TiO<sub>2</sub> (anatase) by DFT (PBEsol) → volume of the unit cell 136.2 Å³, number of atoms in the cell 12
tetragonal Sr<sub>3</sub>Mo<sub>2</sub>Se<sub>7</sub> (space group I4/mmm) by PET-OMat-S (machine-learned potential) → cell volume 640.0 Å³, number of atoms in the cell 24